Crystal, Space group, Case, Method, Lowest antisite pair formation energy [eV]
tetragonal Pt3Ga, P4/mbm, -, r²SCAN, 1.35
TaCo3, P63/mmc, elements: metals, r²SCAN, 2.41
tetragonal ScCo2B2, I4/mmm, -, r²SCAN, 3.03